Computed values

Within DFT-PBE, LiTl3SiS4 (R3m) is found to have a density of 5.26 g cm⁻³, an E_hull (compound itself excluded from the hull) of 96 meV/atom and a cohesive energy of 3.32 eV/atom.

quaternary Heusler MnFeCoGe was studied in DFT-r2SCAN, where its density equals 8.82 g cm⁻³, its E_hull (compound itself excluded from the hull) equals 129 meV/atom, its cohesive energy equals 4.20 eV/atom and its DOS at the Fermi level equals 0.48 per eV per atom.